Calculated properties

DFT (r2SCAN) predicts that InCsF$_{4}$ (space group P4/mbm, no. 127) has a net moment of 0.00 μB/formula unit. r²SCAN+D3(BJ) gives MoLiNa$_{2}$F$_{6}$ (space group Fm$\bar{3}$m, no. 225) (remark: another spin order may be lower) a net moment of 3.0 μB/formula unit. DFT (r2SCAN) gives V$_{4}$Co$_{7}$CuO$_{16}$ (space group Pmm2, no. 25) (remark: another spin order may be lower) a net moment of 1.99 μB/formula unit. DFT-PBE predicts that CoRh (space group R$\bar{3}$m, no. 166) (remark: another spin order may be lower) has a net moment of 2.43 μB/formula unit. DFT (r2SCAN) gives Cs2Rh3Hg2Pb5 (space group P6/mmm) a net moment of 0.00 μB/formula unit. DFT-PBEsol predicts that Ni$_{4}$FeOs (space group Pmmm, no. 47) (remark: another spin order may be lower) has a net moment of 3.84 μB/formula unit. DFT (r2SCAN) gives CuNi$_{6}$Rh (space group P4/mmm, no. 123) (remark: another spin order may be lower) a net moment of 5.03 μB/formula unit. DFT (r2SCAN) predicts that InLa$_{2}$F (space group P4/nmm, no. 129) has a net moment of 0.00 μB/formula unit. DFT-PBEsol predicts that hexagonal CrSi$_{2}$ has a net moment of 0.00 μB/formula unit. AM05 predicts that H$_{2}$InFeO$_{4}$ (space group Pm, no. 6) (remark: not the ground state) has a net moment of 5.00 μB/formula unit. DFT (r2SCAN) predicts that Hg$_{3}$Li (space group P6$_{3}$/mmc, no. 194) has a net moment of 0.00 μB/formula unit. DFT (r2SCAN) predicts that Sn$_{3}$VO$_{8}$ (space group Immm, no. 71) (remark: another spin order may be lower) has a net moment of 1.00 μB/formula unit.